Computed values

Crystal; Space group; Theory; Result
Ta4V2Si3C3; C2/c; r²SCAN; "Ta 5d partial density of states at the Fermi level per eV per Ta atom 0.50; V 3d partial density of states at the Fermi level per eV per V atom 1.07; Si 3p partial density of states at the Fermi level per eV per Si atom 0.23; C 2p partial density of states at the Fermi level per eV per C atom 0.079"
In2Pd5Pt; Pbam; r²SCAN; "Pd 4d partial density of states at the Fermi level per eV per Pd atom 0.73; Pt 5d partial density of states at the Fermi level per eV per Pt atom 1.02; In 5s partial density of states at the Fermi level per eV per In atom 0.19; In 5p partial density of states at the Fermi level per eV per In atom 0.15"
Al5PtSc; P4/mmm; r²SCAN; "Sc 3d partial density of states at the Fermi level per eV per Sc atom 0.53; Pt 5d partial density of states at the Fermi level per eV per Pt atom 0.14; Al 3p partial density of states at the Fermi level per eV per Al atom 0.20"
CaPt2Sr2; Immm; r²SCAN; "Sr 4d partial density of states at the Fermi level per eV per Sr atom 0.31; Ca 3d partial density of states at the Fermi level per eV per Ca atom 0.21; Pt 5d partial density of states at the Fermi level per eV per Pt atom 0.18"
Fe3Te4; R-3; r²SCAN; "Fe 3d partial density of states at the Fermi level per eV per Fe atom 0.34; Te 5s partial density of states at the Fermi level per eV per Te atom 0.009; Te 5p partial density of states at the Fermi level per eV per Te atom 0.44"
HfPd9Cu2; P4/mmm; r²SCAN; "Hf 5d partial density of states at the Fermi level per eV per Hf atom 0.34; Pd 4d partial density of states at the Fermi level per eV per Pd atom 0.87; Cu 3d partial density of states at the Fermi level per eV per Cu atom 0.17"
Mn5S6; C2/m; r²SCAN; "Mn 3d partial density of states at the Fermi level per eV per Mn atom 0.23; S 3p partial density of states at the Fermi level per eV per S atom 0.31"
AsTe4Y5; I4/mmm; r²SCAN+rVV10; "Y 4d partial density of states at the Fermi level per eV per Y atom 0.66; As 4s partial density of states at the Fermi level per eV per As atom 0.004; As 4p partial density of states at the Fermi level per eV per As atom 0.053; Te 5s partial density of states at the Fermi level per eV per Te atom 0.006; Te 5p partial density of states at the Fermi level per eV per Te atom 0.084"